formula  space group  method  unit cell volume (hexagonal axes) [Å³]  number of atoms in the cell
NaYIn2Br6  R3  r²SCAN  1038  30